{"compound": "Rb2ZnGeSe4", "space_group": "#121", "method": "r²SCAN+rVV10", "energy above the convex hull [meV/atom]": 7, "cohesive energy [eV per atom]": 3.25, "theoretical density [g/cc]": 4.71}
{"compound": "Cs11Tl6Cl29", "space_group": "C2/m", "method": "r²SCAN+rVV10", "energy above the convex hull [meV/atom]": 0.0, "cohesive energy [eV per atom]": 3.03, "theoretical density [g/cc]": 4.28, "ΔH_f (incl. SOC) [eV per atom]": -1.701}
{"compound": "Rb2Pb2Ti2O7", "space_group": "#164", "method": "r²SCAN", "energy above the convex hull [meV/atom]": 0.0, "cohesive energy [eV per atom]": 5.21, "theoretical density [g/cc]": 5.11, "ΔH_f (incl. SOC) [eV per atom]": -2.372}
{"compound": "Li2HgGa2Cl6", "space_group": "#2", "method": "r²SCAN+rVV10", "energy above the convex hull [meV/atom]": 109, "cohesive energy [eV per atom]": 3.00, "theoretical density [g/cc]": 3.11, "ΔH_f (incl. SOC) [eV per atom]": -1.366}
{"compound": "NdErSe3", "space_group": "#63", "method": "r²SCAN+rVV10", "remark": "4f levels left out", "energy above the convex hull [meV/atom]": 0.0, "theoretical density [g/cc]": 6.97}
{"compound": "SrTa2O6", "space_group": "Pnma", "method": "r²SCAN", "energy above the convex hull [meV/atom]": 0.0, "cohesive energy [eV per atom]": 7.16, "theoretical density [g/cc]": 7.64, "ΔH_f (incl. SOC) [eV per atom]": -3.292}
{"compound": "K2LiCdCl5", "space_group": "Cmc21", "method": "r²SCAN+rVV10", "energy above the convex hull [meV/atom]": 12, "cohesive energy [eV per atom]": 3.24, "theoretical density [g/cc]": 2.77}
{"compound": "SrGaPO", "space_group": "P63mc", "method": "r²SCAN", "energy above the convex hull [meV/atom]": 0.0, "cohesive energy [eV per atom]": 4.53, "theoretical density [g/cc]": 4.33}
{"compound": "NiIrF6", "space_group": "#148", "method": "r²SCAN+U", "energy above the convex hull [meV/atom]": 0.0, "theoretical density [g/cc]": 6.25}
{"compound": "Li4Cr3Ti5O16", "space_group": "#8", "method": "r²SCAN+U", "energy above the convex hull [meV/atom]": 14, "theoretical density [g/cc]": 4.03}
{"compound": "ReGaGe", "space_group": "#107", "method": "r²SCAN", "energy above the convex hull [meV/atom]": 35, "cohesive energy [eV per atom]": 4.79, "theoretical density [g/cc]": 12.62, "ΔH_f (incl. SOC) [eV per atom]": -0.010}
{"compound": "C12H10Br3N3O2", "space_group": "#2", "method": "r²SCAN+rVV10", "energy above the convex hull [meV/atom]": 262, "cohesive energy [eV per atom]": 4.86, "theoretical density [g/cc]": 2.28}